Computed values

HSE06 hybrid DFT gives Al4In3Sb7 (space group R3m, #160) (remark: without LO-TO splitting) a highest zone-center phonon of 328 cm⁻¹.

r2SCAN meta-GGA predicts that Zn6Se5O (space group Pm, #6) (on the lattice of Zn6S5O) (remark: without LO-TO splitting) has a highest zone-center phonon of 524 cm⁻¹.

r2SCAN meta-GGA gives Hf2Sr2BaO7 (space group I4/mmm, #139) (remark: without LO-TO splitting) a highest zone-center phonon of 685 cm⁻¹.

EAM (force field) gives Ag5Pt (space group P-6m2, #187) (remark: without LO-TO splitting) a highest zone-center phonon of 170 cm⁻¹.

r2SCAN meta-GGA gives WNb (space group Cmme, #67) (remark: without LO-TO splitting) a highest zone-center phonon of 223 cm⁻¹.

optB88-vdW gives CaBa4Te5 (space group R-3m, #166) (remark: without LO-TO splitting) a highest zone-center phonon of 186 cm⁻¹.

DFT (PBEsol) gives LaInTe2 (space group R3m, #160) (remark: without LO-TO splitting) a highest zone-center phonon of 132 cm⁻¹.

PET-OMat-S (machine-learned potential) gives NiV (space group P4/nmm, #129) (remark: without LO-TO splitting) a highest zone-center phonon of 315 cm⁻¹.